Calculated properties

SevenNet-l3i5 (machine-learned potential) predicts that rutile titanium dioxide (P4₂/mnm) has a volume of the conventional unit cell of 64.21 Å³, a number of formula units Z of 2 and a volume per atom of 10.70 Å³. MACE-MPA-0 (machine-learned potential) predicts that Li (lithium) (Fm3̄m) has a volume of the conventional unit cell of 79.98 Å³ and a number of atoms in the cell of 4. r²SCAN predicts that HfAs2 (P4/nmm) has a volume of the conventional unit cell (Z = 2) of 113.2 Å³ and a volume per atom of 18.87 Å³. PBEsol predicts that HfZr2TiN4 (C2/m) has a volume of the conventional unit cell (16 atoms) of 177.7 Å³. PBEsol gives gallium antimonide-I a volume of the conventional unit cell (8 atoms) of 228.3 Å³. PBEsol predicts that HfTiSr₂O₆ (P4/mmm) has a volume of the conventional unit cell (10 atoms) of 127.8 Å³ and a volume per atom of 12.78 Å³. TM gives PdPt₇ (Fm3̄m) a volume of the conventional unit cell (32 atoms) of 479.5 Å³ and a volume per atom of 14.98 Å³. PBE gives ScCsCl₃ (P6₃/mmc) a volume of the conventional unit cell (10 atoms) of 303.5 Å³. vdW-DF-cx predicts that Zr₂HfS₃Se₃ (R3) has a volume of the conventional unit cell (hexagonal axes, Z = 3) of 632.8 Å³ and a volume per atom of 23.44 Å³. LDA gives Al₂GaN₃ (P3̄m1) a volume of the conventional unit cell of 120.5 Å³, a number of atoms in the cell of 12 and a volume per atom of 10.04 Å³. r²SCAN gives PbZnSeTe (R3m) a volume of the conventional unit cell (hexagonal axes) of 404.2 Å³ and a number of formula units Z of 3. r2SCAN+D3(BJ) predicts that ZnCdS₂ (P3m1) has a volume of the conventional unit cell of 88.21 Å³ and a number of formula units Z of 1.